Simulation summary

[HSE06+D3] trigonal Bi2 Ge2 Se5 (P-3m1, #164): magnetization M = 0.00 μB/atom
[DFT-r2SCAN] A-site-ordered perovskite NdCu3Fe4O12 (remark: 4f moments left out): magnetization M = 0.70 μB/atom
[HSE12s] Mn2CoZn (P4mm), at 5 GPa: magnetization M = 2.71 μB/atom
[DFT-r2SCAN] α-Co3Sn2: magnetization M = 0.83 μB/atom